When SiS2 (Pa-3) is calculated with r2SCAN+D3(BJ), the unit cell volume is 184.6 Å³, the number of formula units Z is 4 and the volume per atom is 15.39 Å³.